Calculated properties

| Crystal | Space group | System | Method | Remark | Result |
|---|---|---|---|---|---|
| NH₄FeCl₃ | P1, triclinic | - | r2SCAN+U+rVV10 | - | distance to the convex hull 0.0 meV atom⁻¹; calculated density 2.38 g/cm^3 |
| TiO(SeO₄) | P4/n, tetragonal | - | r2SCAN+U+rVV10 | - | bulk modulus 70 GPa |
| AgGaSe₂ (101) (I-42d) covered by VB (010) (Cmcm) | - | - | r2SCAN+rVV10 | - | shortest interfacial contact distance 2.23 Å; interfacial dipole -1.15 eV |
| RaAg₂GeS₄ | I-42m, tetragonal | - | r2SCAN shifted to the HSE06 gap | - | n(0) 2.38; ε_inf 5.68; 589 nm refractive index 2.53; optical birefringence (λ → ∞) 0.157; double refraction for 589 nm light 0.189; direct optical absorption onset E_onset at 1 μm⁻¹ 2.83 eV |
| Sc₂TiCo₃ | Cmmm, orthorhombic | - | r2SCAN | - | slope of ln(magnetic moment) vs. ln(volume) 1.98; bulk modulus under hydrostatic loading 118 GPa |
| Ge₀.₀₃₁₂₅Si₀.₉₆₈₇₅/Ge₀.₁₈₇₅Si₀.₈₁₂₅ (substrate: Si(001)) | - | - | HSE06 with spin–orbit coupling | - | barrier height for electrons going from Ge0.03125Si0.96875 to Ge0.1875Si0.8125 0.047 eV; barrier height for holes going from Ge0.03125Si0.96875 to Ge0.1875Si0.8125 -0.164 eV; theoretical band gap of Ge0.03125Si0.96875 1.097 eV; theoretical band gap of Ge0.1875Si0.8125 0.980 eV |
| Sr₂CaGa | I-4, tetragonal | - | r2SCAN | - | E_f -0.23 eV/atom |
| barytocalcite BaCa(CO₃)₂ | - | La substitutional on Ba (LaBa) | r2SCAN with HSE06 band edges | - | E(+/−) - E_VBM 4.71 eV; E_CBM - E(+/−) 2.01 eV; E(−/2−) - E_VBM 5.98 eV; E_CBM - E(−/2−) 0.74 eV; E(2−/3−) - E_VBM 6.32 eV |
| MnCmO₄ | I4₁/amd, tetragonal | - | r2SCAN+U | - | distance to the convex hull 83 meV atom⁻¹; calculated density 7.29 g/cm^3; total magnetic moment 0.00 μB per formula unit; formation energy with SOC -2.404 eV/atom |
| LaPt₂GeSb | P2₁/m, monoclinic | - | r2SCAN | - | average volume per atom 21.1 A^3/atom |
| NaTiO(PO4) | P21/c | - | r2SCAN | - | frequency of the most intense Raman mode 569 cm⁻¹; strongest Raman peak area as % of total spectral area 22; scattering efficiency of the strongest Raman line 1500 ×10⁻⁹ per cm per sr; summed Raman efficiency ΣS_i (all peaks) 6900 ×10⁻⁹ per cm per sr; directionally averaged high-frequency permittivity 3.73 |
| LiTiTe₂ | P-3m1, trigonal | - | r2SCAN with spin–orbit coupling | - | spin contribution to the magnetization 0.12 T |
| ZrNb5 | Cmmm | - | r2SCAN | - | bare intraband plasma frequency ħω_p 6.36 eV; smallest eigenvalue of the unscreened plasma frequency tensor 5.25 eV; energy of the lowest plasmon mode 10.34 eV; Q_LSP (−ε′/ε″) at 633 nm 0.32; opaque-surface solar absorptance α_sol 31 %; visible transmittance T_vis at a film thickness of 10 nm 25 % |
| ZrGeTe₄ | Cmc2₁, orthorhombic | Se substitutional on Te (SeTe), 4a position (0, 0.22, 0.42), optimal growth conditions for forming this defect | r2SCAN+rVV10 with HSE06 band edges | - | formation energy E_f of the defect with charge 0 for a Fermi level at the top of the valence band 0.04 eV |
| Li₃Ti₇Ir₇Cu₃Ga₃Sb₄(11-20) | R3, rhombohedral | - | r2SCAN | may be polar | γ_surf 1.70 J/m² |
| CuInSiS₄ | I-4, tetragonal | Al substitutional on Si (AlSi) | HSE06 | - | E(0/−) - E_VBM 0.48 eV; E_CBM - E(0/−) 2.24 eV |
| SrBiNbO₆ | P-31c, trigonal | - | r2SCAN | - | ε_inf 4.45; ε_ion 14.9; refractive index 2.11; birefringence 0.500; reflectance in the transparent region below the gap 0.127; electronic contribution to the polarizability 17.6 Å³ per formula unit |
| Y₂RuGa₈ | P4/mmm, tetragonal | - | r2SCAN | - | E_f -0.53 eV/atom |
| Rb₃AsO₄ | Pnma, orthorhombic | - | r2SCAN | - | average QTAIM atomic volume of Rb 26.1 Å^3; average QTAIM atomic volume of As 7.9 Å^3; average QTAIM atomic volume of O 18.4 Å^3 |
| LaPtGe3 | P2/m | Al substituting for Ge (site 2 of 3), 8.33% Al | HISS | - | density of states within about 0.4 eV of the Fermi energy 0.254 states/eV per atom |
| Sr4CoRuO8 | Cmmm | - | r2SCAN+U | - | minimum ruthenium–oxygen bond distance d_min 1.93 Å; minimum cobalt–oxygen bond distance d_min 1.94 Å; minimum strontium–oxygen bond distance d_min 2.45 Å |
| ordered SrMg₀.₂Zn₀.₈ | P4/mmm, tetragonal | - | r2SCAN | - | 450 nm reflectance 61 %; 550 nm reflectance 62 %; 633 nm reflectance 59 %; 650 nm reflectance 58 % |
| LiTl₂PuBr₆ | P2₁/c, monoclinic | - | r2SCAN+U | - | on-site magnetic moment m_Pu 4.80 μB |
| BaMn₂Al₉ | P6/mmm, hexagonal | - | r2SCAN | - | average interband contribution to Im(ε) in the 800–2500 nm range 21 |
| La₂Ag₃In₄Al | P-4m2, tetragonal | - | r2SCAN | - | avg. Bader charge (La) 1.53 e; avg. Bader charge (Ag) -0.76 e; avg. Bader charge (In) -0.32 e; avg. Bader charge (Al) 0.50 e |
| BaTaSe3 | P63/mmc | - | r2SCAN with spin–orbit coupling | The undoped crystal's own electrons and holes change the coefficient by 10 μV/K or more up to 10²¹ per cm³ at 300 K, up to 10²¹ at 600 K and up to 10²¹ at 900 K, and the second set's often at heavier doping and lower temperature too. Those values, of which some even have their sign reversed, hang on the overlap, and on giving electrons and holes the same relaxation time. r2SCAN can close a real gap | σ_aa/τ at zero doping and T = 300 K 43 ×10¹⁸ per Ω m s; σ_aa/τ at zero doping and T = 600 K 43 ×10¹⁸ per Ω m s; σ_aa/τ at zero doping and T = 900 K 42 ×10¹⁸ per Ω m s; σ_c/τ (undoped, 300 K) 210 ×10¹⁸ per Ω m s; σ_c/τ (undoped, 600 K) 200 ×10¹⁸ per Ω m s; σ_c/τ (undoped, 900 K) 190 ×10¹⁸ per Ω m s |
| Cu₂PbTe₃ | Imm2, orthorhombic | - | r2SCAN+SOC | doubtful: it includes the strain energy of another functional's geometry | E_f -0.13 eV/atom |
| YBiMg₂O₆ | R3, rhombohedral | - | r2SCAN | - | largest phonon frequency in the Brillouin zone 652 cm⁻¹; frequency of the uppermost LO branch as q → 0 652 cm⁻¹; centroid of the phonon DOS 350 cm⁻¹; first-moment Debye temperature 671 K; widest gap in the phonon density of states 42 cm⁻¹; zero-point energy 65.0 meV atom⁻¹ |
| WGe2 | I4/mmm | - | PBEsol with spin–orbit coupling | - | rms electron speed at E_F 0.42 ×10⁶ m/s; logarithmic average phonon frequency ω_log 17 meV; root-mean-square phonon energy ħω_2 weighted by electron–phonon coupling 19 meV; λ⟨(ħω)²⟩ 140 meV²; phonon energy at 50% of the integrated e-ph coupling strength λ 16 meV; ħω_max 34 meV |
| Li₃NiCr₃S₈ | R-3m, rhombohedral | - | r2SCAN | - | in-plane electron effective mass m*_ab 0.55 mₑ; conduction-band effective mass along c 0.92 mₑ |
| BiO(IO₃) | Pca2₁, orthorhombic | Mg substitutional on Bi (MgBi), chemical potential limit: equilibrium with host decomposition phases | r2SCAN+rVV10 with HSE06 band edges | - | E_form (E_F at midgap) 1.36 eV |
| Sc₂MnSi₂ | P4/mbm, tetragonal | - | r2SCAN | - | L* value 73; redness (a*) -2; CIE 1976 b* coordinate 1; CIELAB chroma 2 |